Computed values

Compound  Space group  Theory  Remark  Result
NiV11O18  P1, No. 1  r2SCAN+U  the magnetic order is undecided  net moment per formula unit 19.00 μB
Hf2FeAl3  R-3m  r2SCAN  -  net magnetic moment 1.84 μB/formula unit
CaCu2GaF8  C2/m, No. 12  r2SCAN+U  -  magnetic moment 1.00 μB/formula unit
Li2ScMnF7  Imma  r2SCAN  -  net moment 0.00 μB/formula unit
PtPdNiAl  Pmmm, No. 47  r2SCAN  -  total spin moment 0.80 μB/formula unit
CrPt4AuZn4  P4mm  PBE  -  magnetic moment per formula unit 0.00 μB
Au5BO4  P1, No. 1  r2SCAN  the magnetic order is undecided  net magnetic moment 0.17 μB per formula unit
Mn6InSnC2  P4/mmm, No. 123  LDA  another spin order may be lower  magnetic moment 7.06 μB/formula unit
Zr2SnO5  Cmmm, No. 65  HSE06  -  net magnetic moment 0.00 μB/formula unit
VRu2Si  P42/mmc  HLE17  another spin order may be lower  magnetic moment 1.31 μB per formula unit
PbCr2S4  P2/m, No. 10  r2SCAN+rVV10  -  net magnetic moment 6.00 μB per formula unit
UO2Br  Cmcm, No. 63  r2SCAN+rVV10  -  total magnetic moment 0.00 μB per formula unit